Simulation summary

At the r2SCAN level, LaTc2C2 (space group Fddd, #70) shows a unit cell volume of 577.6 Å³ and a number of formula units Z of 8. According to r2SCAN, Lu4SiGe3S4 (space group I-42m) has a unit cell volume of 467.2 Å³ and a number of formula units Z of 2. At the SevenNet-l3i5 (machine-learned potential) level, CeCuO3 (space group R-3c) shows a unit cell volume (hexagonal axes) of 352.2 Å³ and a number of atoms in the cell of 30. At the PET-OMAD-S (machine-learned potential) level, GaAl2Sb3 (space group Imm2) shows a unit cell volume of 347.2 Å³, a number of atoms in the cell of 12 and a volume per atom of 28.93 Å³. According to r2SCAN, V3FeNi2Si3 (space group Amm2, #38) has a unit cell volume (18 atoms) of 220.5 Å³. According to GFN1-xTB (tight binding), WMo3S6Se2 (space group Cm, #8) (remark: doubtful: it relaxed to a cell whose proportions differ from the given one's by over 8%) has a unit cell volume (24 atoms) of 433.3 Å³. At the r²SCAN+rVV10 level, K4HgP2 (space group R-3m) shows a unit cell volume (hexagonal axes) of 734.2 Å³ and a number of atoms in the cell of 21. At the r2SCAN level, Ir5Pd2P3 (space group Cmcm) shows a unit cell volume of 578.0 Å³ and a number of formula units Z of 4. According to r2SCAN, Ga7PAs6 (space group I-4m2, #119) has a unit cell volume of 626.4 Å³ and a number of formula units Z of 2. At the PET-OMat (a learned potential that was trained on PBE), at its own relaxed structure and not DFT's level, erbium monosilicide (space group Cmcm, #63) shows a unit cell volume of 168.2 Å³ and a number of atoms in the cell of 8. At the PBEsol level, Cd3HgSeTe3 (space group R3m, #160) shows a unit cell volume (hexagonal axes) of 790.2 Å³ and a number of atoms in the cell of 24. At the N12 level, Ru4NiSi5 (space group C2/m) shows a unit cell volume of 246.8 Å³, a number of formula units Z of 2 and a volume per atom of 12.34 Å³. According to LDA, ScAgTe2 (space group P-3m1, #164) has a unit cell volume (Z = 1) of 96.46 Å³. At the MACE-MPA-0+D3(BJ) (machine-learned potential) level, fergusonite yttrium orthoniobate shows a unit cell volume (Z = 4) of 302.2 Å³. According to r2SCAN, PtPd2Ge4 (space group R-3m) has a unit cell volume (hexagonal axes) of 367.7 Å³ and a number of formula units Z of 3. At the r²SCAN0 level, LiClO4 (space group Pnma) shows a unit cell volume of 277.7 Å³ and a number of formula units Z of 4. At the r²SCAN+D3(BJ) level, AuAsCO (space group P21/m, #11) shows a unit cell volume (8 atoms) of 167.8 Å³ and a volume per atom of 20.97 Å³. At the PBEsol level, TaZr2NbN4 (space group P-6m2, #187) shows a unit cell volume of 88.31 Å³ and a number of atoms in the cell of 8. According to PBE, magnesium ditantalate (space group P42/mnm, #136) has a unit cell volume of 210.9 Å³, a number of formula units Z of 2 and a volume per atom of 11.72 Å³. At the PET-OMAD-S (machine-learned potential) level, Lu2SSe2 (space group Immm, #71) shows a unit cell volume of 254.5 Å³ and a number of atoms in the cell of 10. According to r²SCAN+D3(BJ), Bi3SbSeTe5 (space group Pm, #6) has a unit cell volume of 334.7 Å³ and a number of formula units Z of 1. According to r2SCAN, Tm4Ni2C5 (space group Pmm2) has a unit cell volume (Z = 1) of 147.4 Å³ and a volume per atom of 13.40 Å³. At the vdW-DF2 level, Fe3Si (space group Fm-3m) shows a unit cell volume of 186.1 Å³ and a number of atoms in the cell of 16. According to HSEsol+SOC, WMoRuPt (space group Ama2, #40) has a unit cell volume of 234.8 Å³, a number of formula units Z of 4 and a volume per atom of 14.67 Å³.